1. Li2CuPa2S6 (C2/m): r²SCAN m_e* 7.90 mₑ
2. Rb2AsP2 (Fmmm): r²SCAN+rVV10 main component V_zz of the EFG tensor at As -18.8 ×10²¹ V/m², η_Q(As) 0.68, As quadrupolar coupling constant C_Q (absolute value) 142 MHz, As NQR frequency ν_NQR (highest line) 76.2 MHz, main component V_zz of the EFG tensor at P -7.06 ×10²¹ V/m², η_Q(P) 0.95
3. digallium pentatelluride (Ga2Te5) (I4/m), -1.2% biaxial strain in the (001) plane: r²SCAN lowest zone-centre optic mode frequency (negative when imaginary) 64.34 1/cm, lattice thermal conductivity at room temperature, averaged over x, y and z 3.110 W m⁻¹ K⁻¹, in-plane (⊥ c) lattice thermal conductivity at room temperature 2.510 W m⁻¹ K⁻¹, c-axis component of the lattice thermal conductivity tensor at room temperature 4.308 W m⁻¹ K⁻¹, average lattice thermal conductivity of the isotopically pure crystal at room temperature 3.166 W m⁻¹ K⁻¹
4. DyPtSi (Pnma): r²SCAN Fermi-level density of states g(E_F) in the presence of SOC 0.42 per eV per atom
5. SrLa2HfO6 (R3), at 300 K: r²SCAN κ_L 4.5 W m⁻¹ K⁻¹, k_L (no isotope scattering) 4.5 W m⁻¹ K⁻¹, κ_lat (grain size 100 nm) 2.8 W m⁻¹ K⁻¹, thermal diffusivity α (lattice only) 2.1 mm²/s, C_V 2.19 MJ/(m³ K), heat-capacity-weighted anharmonic linewidth-to-frequency ratio in percent 3.0
6. NaLiZnS2 (P3m1), +1.5% biaxial strain in the (0001) plane, other dimensions held: rSCAN m_e* 0.23 mₑ
7. FeRu4Ir3 (Pmn21): r²SCAN 3d orbital population per Fe atom (occupied states) 6.5, iron 3d band centre (filled states only, Fermi level at zero) -3.48 eV, 4d orbital population per Ru atom (occupied states) 7.2, ruthenium 4d band centre (filled states only, Fermi level at zero) -3.34 eV, 5d orbital population per Ir atom (occupied states) 7.8, iridium 5d band centre (filled states only, Fermi level at zero) -3.97 eV
8. Mn4ZnInC2 (P-6m2): r²SCAN N_3d(E_F) of Mn in states/(eV·Mn atom) 0.42, N_3d(E_F) of Zn in states/(eV·Zn atom) 0.008, N_5s(E_F) of In in states/(eV·In atom) 0.023, N_5p(E_F) of In in states/(eV·In atom) 0.11, N_2p(E_F) of C in states/(eV·C atom) 0.061
9. beta-Mn-type Pd3Ag2S: r²SCAN average on-site harmonic force constant for palladium 96 N/m, average on-site harmonic force constant for silver 74 N/m, average on-site harmonic force constant for sulfur 209 N/m
10. Y2OS2 (P2_1/c), at 300 K: r²SCAN percentage ratio of third-order to harmonic forces under classical thermal sampling 15, Γ_4ph as a percentage of Γ_total for heat-carrying phonons 4, Wigner coherence term as a percentage of total κ_L 8
11. Li3Al2 (R-3m): BEEF-vdW heat of formation -0.18 eV per atom
12. AgMgRhF6 (P-31c), negative charge carriers (e⁻): r²SCAN + SOC (remark: The electrons are so heavy that they may hop rather than move in bands, which the calculation assumes) S at carrier concentration 1e+18 cm⁻³ and T = 900 K -861 uV/K, S at carrier concentration 1e+19 cm⁻³ and T = 900 K -662 uV/K, S at carrier concentration 1e+20 cm⁻³ and T = 900 K -464 uV/K, S at carrier concentration 1e+21 cm⁻³ and T = 900 K -264 uV/K
13. Zn3Sn2Te5 (C2/m): r²SCAN DOS near E_F (about ±0.2 eV) 0.232 states/eV per atom
14. Sc4Ni2InGe4 (C2/m): r²SCAN density of states at the Fermi level 0.28 per eV per atom
15. MnGa3O6 (C2/m): r²SCAN+U calculated electronic band gap 1.50 eV
16. Hg4Te3S (P-4m2): r²SCAN+rVV10 (remark: has imaginary modes) largest imaginary phonon frequency -14 1/cm
17. CaLa2RuC4 (C2/m): r²SCAN N_3d(E_F) of Ca in states/(eV·Ca atom) 0.14, N_5d(E_F) of La in states/(eV·La atom) 0.64, N_4f(E_F) of La in states/(eV·La atom) 0.083, N_4d(E_F) of Ru in states/(eV·Ru atom) 0.60, N_2p(E_F) of C in states/(eV·C atom) 0.17
18. NbN(100) (Fm-3m)/NaCl(100) (Fm-3m) contact: r²SCAN+rVV10 with HSE06 band edges (remark: this method failed a lab check: a barrier's change between two metals on one substrate) n-type Schottky barrier height 1.71 eV, p-type Schottky barrier height 4.97 eV
19. CoCrO4·H2O (C2/c): r²SCAN+U main component V_zz of the EFG tensor at Co -9.05 ×10²¹ V/m², η_Q(Co) 0.76, Co quadrupolar coupling constant C_Q (absolute value) 91.9 MHz, Co NQR frequency ν_NQR (highest line) 18.5 MHz, main component V_zz of the EFG tensor at Cr -1.39 ×10²¹ V/m², η_Q(Cr) 0.61
20. CuZn3InS5 (P1), Mg replacing Cu (Mg_Cu), site 1a at 0.5 0.87 0.4, in the growth that favours it most: r²SCAN with HSE06 band edges (remark: further charges may be stable) ΔH_f (E_F = E_VBM + E_g/2) 0.14 eV
21. HfS2(0001) (P-3m1) covered by TbHg(110) (Pm-3m): r²SCAN+rVV10 shortest interatomic distance across the interface 2.65 Å, interface dipole potential step ΔV -1.49 eV
22. NbTe2Cl2 (C2/m): optB88-vdW volume 28.2 Å³/atom
23. Ag3SeS (P-1): r²SCAN N_4d(E_F) of Ag in states/(eV·Ag atom) 0.093, N_4p(E_F) of Se in states/(eV·Se atom) 0.35, N_3p(E_F) of S in states/(eV·S atom) 0.34
24. C14H16O2Pd (C2221): r²SCAN+rVV10 c-axis electron effective mass 4.1 mₑ, electron effective mass along [010] 9.0 mₑ, electron effective mass along a 32 mₑ
25. LaLuO3(100) (Pnma)/Ca3WO6(10-1) (P2_1/c) heterostructure: r²SCAN+rVV10 with HSE06 band edges valence band offset ΔE_v (positive if lower in Ca3WO6) 0.39 eV, conduction band offset ΔE_c (positive if lower in Ca3WO6) 2.33 eV
26. R-3m Bi(0001) on R3m BaTiO3(11-20): r²SCAN+rVV10 shortest interatomic distance across the interface 3.07 Å, interface dipole potential step ΔV 0.30 eV
27. Ru2WAl (P4/mmm), 99Ru Mössbauer spectrum: r²SCAN Ru Mössbauer isomer shift with respect to ruthenium metal -0.18 mm/s, Ru quadrupole coupling constant 0.23 mm/s, main component V_zz of the EFG tensor at Ru 2.95 ×10²¹ V/m², η_Q(Ru) 0.00
28. NaSrP (P-62m), negative charge carriers (e⁻): HSE06 + SOC S at carrier concentration 1e+18 cm⁻³ and T = 600 K -447 uV/K, S at carrier concentration 1e+19 cm⁻³ and T = 600 K -261 uV/K, S at carrier concentration 1e+20 cm⁻³ and T = 600 K -128 uV/K
29. Ag2AsOF5 (Imm2), -1% biaxial strain in the (001) plane: GGA-PBEsol threshold energy for strong absorption (10 per micrometer) 5.051 eV, R at 589 nm 7.109 %, index of refraction n for 589 nm light 1.722, absorption index k at 589 nm 0.076, index of refraction n for 193 nm light 1.871, absorption index k at 193 nm 0.444
30. C12H26N8O10Pt (P-1): r²SCAN+rVV10 pressure derivative of the band gap -96.7 meV/GPa, calculated hydrostatic deformation potential of the gap (dE_g/dlnV) 1.46 eV, calculated V(∂E_g^dir/∂V) 2.18 eV, incompressibility K 15.1 GPa
31. Cd3ZnS4 (P-43m): GW (G0W0 from r²SCAN) calculated E_g (direct) 2.53 eV, quasiparticle renormalization factor Z at the VBM 0.77, QP weight at the CBM 0.81, bandgap calculated with spin–orbit coupling (SOC) 2.51 eV, calculated SOC-corrected minimum direct gap 2.51 eV
32. Sr2BiGeS5 (Cmc2_1): r²SCAN+rVV10 3p orbital population per S atom (occupied states) 4.9, sulfur 3p band centre (filled states only, Fermi level at zero) -3.86 eV